| Crystal | Space group | Method | Unit-cell volume [Å³] | Number of formula units Z |
|---|---|---|---|---|
| C22H24Se4 | No. 2 | HSE06+D3(BJ) | 1035 | 2 |